dolomite CaMg(CO3)2 (space group R-3), Cl on O's site
functional: r2SCAN with HSE06 band edges
photoluminescence linewidth at 300 K for recombination of a valence-band hole with the defect in charge state 0: 1.08 eV

HfNTe (space group Pmmn)
functional: DFT-HSE06
theoretical E_gap: 0.00 eV

Cs2AgGaF6 (space group Fm-3m)
functional: DFT-r2SCAN
CBM effective mass: 0.48 m_e

SrRbBrCl2 (space group P4/mbm)
functional: r2SCAN+rVV10
in-plane (ab) hole effective mass: 2.7 m_e
effective hole mass along the crystallographic c axis: 16 m_e

Cs3SrPu2O9 (space group Cm)
functional: r2SCAN+U
mean Bader effective charge QB of Cs: 0.85 e
mean Bader effective charge QB of Sr: 1.65 e
mean Bader effective charge QB of Pu: 2.68 e
mean Bader effective charge QB of O: -1.06 e

fcc Pd(100)/tetragonal ZnSnP2(110) interface, coincidence cell 4
functional: r2SCAN+rVV10 with HSE06 band edges
remark: this method failed a lab check: a barrier's change between two metals on one substrate
electron Schottky barrier: 0.959 eV
hole Schottky barrier: 0.758 eV

GaPt2Zr2Sb (space group I-42d), antimony-site nitrogen
functional: r2SCAN with HSE06 band edges
transition level (3-/4-) above Ev: 1.35 eV
transition level (3-/4-) below Ec: 0.05 eV

ZrPdLa2S5 (space group Cmc21)
functional: DFT-r2SCAN
formation energy per atom: -1.97 eV atom⁻¹

Ga13Zn3 (space group Cm)
functional: DFT-r2SCAN
mean atomic volume: 17.6 Å^3/atom

VS2/1L-WS2
functional: r2SCAN+rVV10
unrelaxed work of adhesion: 0.317 J/m^2
height of the monolayer above the substrate surface: 3.30 Å
WF of the contact: 5.63 eV
VL shift on addition of the two-dimensional layer: -0.197 eV

IrOsGd2P2O2 (space group P-4m2)
functional: DFT-HSE06
theoretical E_gap: 0.00 eV

VMnTlF6 (space group C2)
functional: r2SCAN+U
valence band edge splitting ΔEv between spin channels: 1.90 eV
opposite-spin CBM relative to the overall CBM: 1.30 eV

Al2PdIrFe2Ti2 (space group P-4m2)
functional: DFT-r2SCAN
bulk resistivity times mean free path along the axis where the product is largest: 24.6 ×10⁻¹⁶ Ω m²

VHf3O8 (space group Immm)
functional: DFT-PBEsol
compression modulus: 223 GPa

C2H9AgN2O2 (space group P21/c)
functional: r2SCAN+rVV10
n(N 2p) per atom summed over filled states: 4.4
normalized first moment of the occupied N 2p projected density of states about the VBM: -6.13 eV
n(H 1s) per atom summed over filled states: 0.5
normalized first moment of the occupied H 1s projected density of states about the VBM: -6.70 eV

CuPdScSi2 (space group I-4m2)
functional: DFT-r2SCAN
mean atomic volume: 15.3 Å^3/atom

MoHfBa2O6 (space group I4/mmm)
functional: DFT-HSE06
ε_inf: 4.93
index of refraction: 2.22
birefringence Δn: 0.010
sub-bandgap reflectance: 0.143
αel: 19.1 Å³ per formula unit

Zn2Pd3Zr (space group P-3m1)
functional: DFT-r2SCAN
C11: 211 GPa
C12: 134 GPa
C13: 122 GPa
C33: 204 GPa
C44: 18.3 GPa
C14: 24.7 GPa

NiCsI3 (space group P63/mmc), 300 K
functional: r2SCAN+U+rVV10
cubic anharmonic force as a percentage of the harmonic force at classical thermal displacements: 28
Γ_4ph as a percentage of Γ_total for heat-carrying phonons: 22
coherences' conductivity κC as a percentage of total lattice thermal conductivity: 13

Si-III, substitutional silver, substitution level 1/64
functional: DFT (LDA)
theoretical HOMO-LUMO gap: 0.000 eV

InBaSb (space group Cm)
functional: r2SCAN+rVV10
effective mass of holes at 6° to the a-axis: 0.54 m_e
effective mass of holes in the b direction: 0.90 m_e
valence-band hole effective mass at an angle of 6° to the reciprocal axis c*: 1.5 m_e

CuCsCl2F (space group Fmmm)
functional: r2SCAN+rVV10
energy above hull (E_hull): 51 meV per atom
E_coh per atom: 3.42 eV atom⁻¹
mass per unit volume: 4.09 g/cm³

MnCuNaSe2 (space group P3m1), neutral selenium vacancy defect, Se-rich limit
functional: r2SCAN+rVV10
defect formation energy: 3.42 eV

Ga2AlCrS6 (space group C2/c)
functional: DFT-r2SCAN
energy above hull (E_hull): 40 meV per atom
E_coh per atom: 4.00 eV atom⁻¹
mass per unit volume: 3.61 g/cm³